DFT results

Ba2V2O7 (P-1)
functional: DFT-r2SCAN
band center of the strongest IR absorption: 790 cm^-1
IR intensity of the most intense mode: 1403 km/mol
total intensity of the IR-active modes: 9167 km/mol
highest longitudinal-optic (LO) polar mode frequency: 974 cm^-1

MgZrRhAl (F-43m)
functional: DFT-r2SCAN
band center of the strongest IR absorption: 160 cm^-1
IR intensity of the most intense mode: 1825 km/mol
total intensity of the IR-active modes: 1963 km/mol
highest longitudinal-optic (LO) polar mode frequency: 339 cm^-1

MnAl<sub>2</sub>Se<sub>2</sub>S<sub>2</sub> (C2)
functional: r2SCAN and HSE06
band center of the strongest IR absorption: 418 cm^-1
IR intensity of the most intense mode: 616 km/mol
total intensity of the IR-active modes: 2587 km/mol
highest longitudinal-optic (LO) polar mode frequency: 472 cm^-1

Na<sub>4</sub>Mg(SCN)<sub>6</sub> (P-31c)
functional: DFT-r2SCAN
band center of the strongest IR absorption: 2149 cm^-1
IR intensity of the most intense mode: 5182 km/mol
total intensity of the IR-active modes: 8002 km/mol
highest longitudinal-optic (LO) polar mode frequency: 2173 cm^-1

SrGaAlS<sub>4</sub> (P4/nbm)
functional: DFT-r2SCAN
band center of the strongest IR absorption: 326 cm^-1
IR intensity of the most intense mode: 729 km/mol
total intensity of the IR-active modes: 2446 km/mol
highest longitudinal-optic (LO) polar mode frequency: 511 cm^-1

PtS (P4<sub>2</sub>/m)
functional: DFT-r2SCAN
band center of the strongest IR absorption: 381 cm^-1
IR intensity of the most intense mode: 27.5 km/mol
total intensity of the IR-active modes: 82.9 km/mol
highest longitudinal-optic (LO) polar mode frequency: 401 cm^-1

Mg<sub>2</sub>Pd<sub>3</sub>O<sub>8</sub> (C2/m)
functional: DFT-r2SCAN
band center of the strongest IR absorption: 555 cm^-1
IR intensity of the most intense mode: 1713 km/mol
total intensity of the IR-active modes: 7669 km/mol
highest longitudinal-optic (LO) polar mode frequency: 710 cm^-1

orthorhombic perovskite NaCoF<sub>3</sub>
functional: r2SCAN+U and HSE06
band center of the strongest IR absorption: 416 cm^-1
IR intensity of the most intense mode: 181 km/mol
total intensity of the IR-active modes: 1009 km/mol
highest longitudinal-optic (LO) polar mode frequency: 524 cm^-1

SrIn2Se2S2 (Cccm)
functional: r2SCAN+rVV10 and r2SCAN
band center of the strongest IR absorption: 176 cm^-1
IR intensity of the most intense mode: 410 km/mol
total intensity of the IR-active modes: 1849 km/mol
highest longitudinal-optic (LO) polar mode frequency: 332 cm^-1

Sm<sub>3</sub>WO<sub>6</sub>(BO<sub>3</sub>) (P6<sub>3</sub>)
functional: DFT-r2SCAN
band center of the strongest IR absorption: 1326 cm^-1
IR intensity of the most intense mode: 2384 km/mol
total intensity of the IR-active modes: 13102 km/mol
highest longitudinal-optic (LO) polar mode frequency: 1362 cm^-1

BiAs<sub>2</sub>S<sub>4</sub> (P1)
functional: r2SCAN+rVV10 and r2SCAN
band center of the strongest IR absorption: 249 cm^-1
IR intensity of the most intense mode: 325 km/mol
total intensity of the IR-active modes: 3288 km/mol
highest longitudinal-optic (LO) polar mode frequency: 397 cm^-1

La4Si2O7Se3 (I41/amd)
functional: DFT-r2SCAN
band center of the strongest IR absorption: 937 cm^-1
IR intensity of the most intense mode: 2767 km/mol
total intensity of the IR-active modes: 12328 km/mol
highest longitudinal-optic (LO) polar mode frequency: 999 cm^-1